Simulation summary

Within r2SCAN+rVV10, NiPSe3 in C2/m is found to have an area-normalized exfoliation energy of 18.1 meV Å⁻² and an E_exf (no vdW term) of 3.4 meV Å⁻².